Crystal & Symmetry & Theory & AMSET-calculated hole mobility μh at 900 K [cm²/Vs] & Peak thermoelectric power factor (PF) for holes calculated with AMSET at 900 K [μW/(cm K²)] & AMSET-predicted Seebeck coefficient α at nh = 10¹⁹ cm⁻³ and T = 900 K [μV K⁻¹] & ZT_max (p-type, T = 900 K, κph assumed) & Hole mobility μh at 900 K along the second-highest-mobility axis (AMSET) [cm²/Vs] & Inverse hole lifetime due to polar phonons in the impurity-free crystal at 900 K [per ps] \\
\hline
Li2SrSiO4 & P3121 & AMSET without the carriers' screening of phonons (r2SCAN's bands fitted to HSE06's, with spin-orbit coupling) & 0.0 & 0.7 & 659 & 0.07 & 0.0 & 1071.7 \\